monoclinic TeOF2 (space group P21, #4), electrons in the conduction band by r²SCAN+SOC → Seebeck coefficient at 300 K (doping 1e+18 per cm³) -604 μV/K, Seebeck coefficient at 300 K (doping 1e+19 per cm³) -406 μV/K, Seebeck coefficient at 300 K (doping 1e+20 per cm³) -214 μV/K, Seebeck coefficient at 300 K (doping 1e+21 per cm³) -69 μV/K
CuGe2SeTe2 (space group Imm2) by GGA-PBEsol (remark: doubtful: it relaxed to a cell whose proportions differ from the given one's by over 8%) → volume 24 Å³/atom
cubic Rb4TlNi3F12 (space group Im-3m, #229) by r²SCAN+U → field gradient's asymmetry (Ni) 0.00, quadrupole coupling size (Ni) 24.1 MHz, highest NQR line (Ni) 12.1 MHz
Y2CoRh (space group P4/mmm) by r²SCAN → reflectance (450 nm) 48 %, reflectance (550 nm) 47 %, reflectance (633 nm) 47 %, reflectance (650 nm) 47 %
orthorhombic Cs2PdSe2 (space group Immm, #71) by r²SCAN+rVV10 → elastic constant (C44) 13.6 GPa, elastic constant (C55) 1.4 GPa, elastic constant (C66) 26.0 GPa
tetragonal ZrAg2Zn (space group P4mm, #99) by r²SCAN → states at the Fermi level 0.71 per eV per atom
tetragonal MnGaSn (space group I4/mmm, #139), AFM stacking of FM (110) layers by r²SCAN → net magnetic moment 0.0 μB/atom
monoclinic Tl3Pb2CeTe6 (space group C2/m, #12) by r²SCAN+rVV10 → states at the Fermi level per eV per atom of its element (Tl 6s) 0.39, states at the Fermi level per eV per atom of its element (Tl 6p) 0.040, states at the Fermi level per eV per atom of its element (Pb 6s) 0.14, states at the Fermi level per eV per atom of its element (Pb 6p) 0.066, states at the Fermi level per eV per atom of its element (Ce 5d) 0.52, states at the Fermi level per eV per atom of its element (Ce 4f) 1.31
tetragonal Hf4ZrZn (space group P4/mmm, #123) by r²SCAN → quadrupole coupling size (Zn) 5.10 MHz, highest NQR line (Zn) 1.53 MHz
triclinic CdSnP8 (space group P-1, #2) by r²SCANh → formation energy 0.0 eV/atom
tetragonal MnSn2 (space group I4/mcm, #140) by r²SCAN → interband ε2 (0.5 eV) 116, interband ε2 (0.75 eV) 78, interband ε2 (1 eV) 63, interband ε2 (1.25 eV) 52, interband ε2 (1.5 eV) 47, interband ε2 (2 eV) 30
CaPtGeO6 (space group P-31c) by r²SCAN → mean Bader charge (Ca) 1.67 e, mean Bader charge (Pt) 1.94 e, mean Bader charge (Ge) 2.52 e, mean Bader charge (O) -1.02 e